First-principles data

tetragonal Mg₂Ru₂Ge in P4/mbm, No. 127 | r2SCAN | density of states at the Fermi level: 0.46 per eV per atom
rhombohedral Zr₈C₃O₂ in R3̄m, No. 166, (101̄7)-oriented surface | r2SCAN | surface formation energy: 2.17 J m-2
CaMgMnTi3O8 in R3m | r2SCAN (remark: the magnetic order is undecided) | net spin moment: 0.21 μ_B/atom
ilmenite-type ZnGeO₃ in R3̄, No. 148, holes | PBEsol on HSE06 bands (remark: The mobility isn't shown to be converged with the carriers' mesh of wavevectors; At their thermal speed the carriers would travel less than 0.5 nm between collisions, so transport in bands, which the calculation assumes, doesn't hold) | transport effective mass along the a axis at room temperature: 4.5 m₀ | inertial (conductivity) effective mass parallel to c at room temperature: 1.8 m₀
monoclinic C₇H₈BiBr₃Te in P2₁/c, No. 14 | r2SCAN+rVV10 | per-atom electron population of the occupied Te(5s) states: 1.7 | centre of gravity of the occupied Te 5s states with respect to the top of the valence band: -10.44 eV | per-atom electron population of the occupied Te(5p) states: 3.6 | per-atom electron population of the occupied Br(4p) states: 5.4 | centre of gravity of the occupied Br 4p states with respect to the top of the valence band: -1.72 eV
pyrite-type GeN₂ | r2SCAN+rVV10 | density ρ: 6.57 g cm⁻³ | energy above the convex hull of competing phases: 272 meV per atom | E_coh: 4.46 eV/atom
C12H14N2O5 in P-1 | r2SCAN+rVV10 | enthalpy of formation: -0.40 eV/atom
orthorhombic CsLu₂CuS₄ in Cmcm, No. 63 | r2SCAN | E(VB) − E(VB−1): 0.00 eV